First-principles data

Crystal & Symmetry & Method & Allen–Dynes logarithmic average frequency [meV] & Clean-limit London penetration depth [nm] & Intrinsic coherence length ξ$_{0}$ [nm] & Electron–phonon coupling constant times mean square phonon energy [meV²] \\
\hline
LaRuSi3 & I4mm & PBEsol & 21.9 & 55 & 1125 & 287 \\